{"compound": "ScRuSbO6", "space_group": "P42nm", "method": "r2SCAN", "max. atomic-sphere spin moment ms [μB]": 1.15, "energy change from the most favourable altermagnetic order to the most favourable competing order [meV per magnetic atom]": -2.1}
{"compound": "triclinic ordered FeTe0.75Se0.25", "space_group": "P1", "method": "r²SCAN+rVV10", "max. atomic-sphere spin moment ms [μB]": 3.03}